Task: estimate the MACE-MPA-0 (machine-learned potential) result for Y₃Ga₂Al₃N₈ in No. 6.
Answer: volume of the unit cell (Z = 1) 216.2 Å³

Q: What does DFT-PBEsol give for WMo₃ in No. 225?
A: The volume of the unit cell is 246.4 Å³ and the number of atoms in the cell is 16.

Task: estimate the DFT-r2SCAN result for BaLaCuTe₃ in No. 63.
Answer: volume of the unit cell 813.4 Å³, number of atoms in the cell 24 and volume per atom 33.89 Å³

Q: What does DFT-r2SCAN give for KCuF3 in P4/mbm?
A: The volume of the unit cell (10 atoms) is 132.7 Å³ and the volume per atom is 13.27 Å³.